Computed values

Al$_6$As$_8$MgSi in P$\bar{4}$2m
functional: r²SCAN
magnetic moment per formula unit: 0.00 μB

O$_8$Sr$_2$Ti$_3$ in C2/m
functional: r2SCANh
magnetic moment per formula unit: 0.00 μB

ZrTiV2Pd12 in I4/mmm
functional: r2SCAN-L
remark: another spin order may be lower
magnetic moment per formula unit: 2.94 μB

F$_3$MgNa in R$\bar{3}$c
functional: r2SCAN0
magnetic moment per formula unit: 0.00 μB

NaCl-type DySe
functional: PBEsol+SOC
remark: other calculations of this phase find no net moment
magnetic moment per formula unit: 4.34 μB

Fe$_2$Ni$_9$Pt in P4/mmm
functional: TPSS
remark: another spin order may be lower
magnetic moment per formula unit: 11.37 μB

As$_2$CdFeNa$_2$ in P$\bar{4}$m2
functional: PBEsol
remark: another spin order may be lower
magnetic moment per formula unit: 3.41 μB

CaMg2SbN in P4/mmm
functional: r²SCAN
magnetic moment per formula unit: 0.00 μB

BLuO$_3$ in Cm
functional: r²SCAN
magnetic moment per formula unit: 0.00 μB

FeI$_4$Ni in P2$_1$/m
functional: LDA
remark: another spin order may be lower
magnetic moment per formula unit: 6.0 μB

Cr2Mo2N5 in I4/mmm
functional: r2SCANh
magnetic moment per formula unit: 0.00 μB

Sr2Mg9Gd2Au7 in P-4m2
functional: PBE+U
remark: another spin order may be lower
magnetic moment per formula unit: 15.78 μB

O3-NaO$_2$Rh in R$\bar{3}$m
functional: r²SCAN
magnetic moment per formula unit: 0.00 μB

Co$_4$LuSi$_2$ in P4$_2$/mnm
functional: r²SCAN
remark: the magnetic order is undecided
magnetic moment per formula unit: 5.41 μB

Al$_3$AsLi$_7$Si in R3m
functional: PBE
magnetic moment per formula unit: 0.00 μB

KCaP in P63/mmc
functional: r²SCAN
magnetic moment per formula unit: 0.00 μB